Calculations on FeNiIr6 [P4/mmm] with r2SCAN meta-GGA yield a magnitude of m_s(Fe) with SOC of 3.16 μ_B, a magnitude of m_s(Ni) with SOC of 0.78 μ_B and a net spin moment μ_S from a spin-orbit calculation of 1.94 μB per formula unit. With r2SCAN meta-GGA, we obtain for the Hf-Mn-Co-Al compound Hf2MnCo2Al5 [No. 127] a magnitude of m_s(Mn) with SOC of 3.63 μ_B. With r2SCAN meta-GGA, we obtain for sodium lithium neptunium selenide (NaLi2Np3Se6) [No. 12] a magnitude of m_s(Np) with SOC of 3.56 μ_B and a net spin moment μ_S from a spin-orbit calculation of 3.88 μB per formula unit. Calculations on titanium zinc antimonide (TiZnSb) [No. 129] with r2SCAN meta-GGA yield a magnitude of m_s(Ti) with SOC of 0.24 μ_B and a net spin moment μ_S from a spin-orbit calculation of 0.30 μB per formula unit. Calculations on rubidium silver neptunium telluride (RbAgNpTe3) [No. 63] with r2SCAN+rVV10 yield a magnitude of m_s(Np) with SOC of 3.17 μ_B. With r2SCAN meta-GGA, we obtain for AlPu3S6 [Cmc21] a magnitude of m_s(Pu) with SOC of 4.54 μ_B. Calculations on CsNpS3 [Pm-3m] with r2SCAN+rVV10 yield a magnitude of m_s(Np) with SOC of 2.17 μ_B, a magnitude of m_s(S) with SOC of 0.15 μ_B and a net spin moment μ_S from a spin-orbit calculation of 1.86 μB per formula unit. With r2SCAN+rVV10, we obtain for rubidium plutonium tin telluride (Rb4Pu3SnTe8) [No. 166] a magnitude of m_s(Pu) with SOC of 4.63 μ_B and a net spin moment μ_S from a spin-orbit calculation of 13.64 μB per formula unit. With r2SCAN+U, we obtain for Pb2CoTeO6 [No. 148] a magnitude of m_s(Co) with SOC of 2.63 μ_B. With r2SCAN+rVV10, we obtain for RbNp2Cl7 [Cmmm] a magnitude of m_s(Np) with SOC of 3.54 μ_B and a net spin moment μ_S from a spin-orbit calculation of 7.74 μB per formula unit. Calculations on LiPbWF8 [I-4] with r2SCAN+U yield a magnitude of m_s(W) with SOC of 0.50 μ_B and a net spin moment μ_S from a spin-orbit calculation of 0.99 μB per formula unit. Calculations on potassium iron palladium iodide (KFe2PdI8) [No. 2] with r2SCAN+U+rVV10 yield a magnitude of m_s(Fe) with SOC of 3.55 μ_B and a magnitude of m_s(Pd) with SOC of 0.39 μ_B. With r2SCAN+U, we obtain for CoGa2TeO6 [No. 15] a magnitude of m_s(Co) with SOC of 2.59 μ_B. With r2SCAN+U, we obtain for Eu3Mn2CmO8 [No. 38] a magnitude of m_s(Eu) with SOC of 6.33 μ_B, a magnitude of m_s(Mn) with SOC of 3.36 μ_B, a magnitude of the Cm spin magnetic moment with spin-orbit coupling of 6.14 μ_B and a net spin moment μ_S from a spin-orbit calculation of 18.20 μB per formula unit. Calculations on thallium cobalt iodide (Tl2CoI4) [No. 11] with r2SCAN+U+rVV10 yield a magnitude of m_s(Co) with SOC of 2.56 μ_B. With r2SCAN meta-GGA, we obtain for Be2AmSi2O7 [No. 31] a magnitude of m_s(Am) with SOC of 6.29 μ_B and a net spin moment μ_S from a spin-orbit calculation of 6.87 μB per formula unit. Calculations on the Hf-Ni-Al compound HfNi6Al6 [No. 71] with r2SCAN meta-GGA yield a magnitude of m_s(Ni) with SOC of 0.15 μ_B and a net spin moment μ_S from a spin-orbit calculation of 0.89 μB per formula unit. Calculations on potassium silver plutonium oxide (K3AgPu2O9) [No. 164] with r2SCAN+U yield a magnitude of m_s(Pu) with SOC of 1.30 μ_B. Calculations on europium rhenium oxide (Eu5Re2O12) [No. 12] with r2SCAN meta-GGA yield a magnitude of m_s(Eu) with SOC of 6.14 μ_B, a magnitude of m_s(Re) with SOC of 0.28 μ_B and a net spin moment μ_S from a spin-orbit calculation of 32.81 μB per formula unit. With r2SCAN+U, we obtain for NaFeCmWO6 [No. 4] a magnitude of m_s(Fe) with SOC of 3.43 μ_B and a magnitude of the Cm spin magnetic moment with spin-orbit coupling of 6.20 μ_B. With r2SCAN meta-GGA, we obtain for calcium cadmium iridium oxide (Ca2CdIrO6) [No. 148] a magnitude of m_s(Ir) with SOC of 1.09 μ_B and a magnitude of m_s(O) with SOC of 0.15 μ_B. Calculations on the V-Cr-Ir compound VCr2Ir5 [No. 71] with r2SCAN meta-GGA yield a magnitude of m_s(V) with SOC of 0.27 μ_B and a net spin moment μ_S from a spin-orbit calculation of 0.73 μB per formula unit. Calculations on the Mn-Pt-Cu compound Mn2PtCu [No. 119] with r2SCAN meta-GGA yield a magnitude of m_s(Mn) with SOC of 3.87 μ_B. With r2SCAN+rVV10, we obtain for Ce4AsTe3 [No. 139] a magnitude of m_s(Ce) with SOC of 1.06 μ_B and a net spin moment μ_S from a spin-orbit calculation of 0.26 μB per formula unit.